Computed values

HSE06+D3 gives tetragonal bismuth chloride oxide (P4/nmm) a net magnetic moment of 0.00 μB per atom.
r2SCAN gives SnS2 (P42/nmc) a net magnetic moment of 0.00 μB per atom.
r²SCAN+U gives Cr$_{3}$O$_{4}$ (chromium(II,III) oxide) (P$\bar{1}$) a net magnetic moment of 0.00 μB per atom.
PBEsol predicts that elpasolite cesium sodium lanthanum bromide (Fm$\bar{3}$m) has a net magnetic moment of 0.00 μB per atom.
PBE gives HfFe$_{2}$V (Fm$\bar{3}$m) a net magnetic moment of 0.24 μB per atom.
r2SCAN gives Y2Co9Ni6Cu2 (P63/mmc) a net magnetic moment of 0.94 μB per atom.
r²SCAN+rVV10 gives Bi$_{2}$In$_{3}$ (P$\bar{3}$m1) a net magnetic moment of 0.00 μB per atom.
r²SCAN+rVV10 predicts that Ni$_{3}$Sr$_{2}$NaN$_{3}$ (Pmmm) has a net magnetic moment of 0.00 μB per atom.